DFT results

- YCuC (P4_2/mmc): r²SCAN unit cell volume 94.78 Å³, number of formula units Z 2
- InF (indium(I) fluoride) (Pm-3m): r²SCAN unit cell volume (Z = 1) 36.10 Å³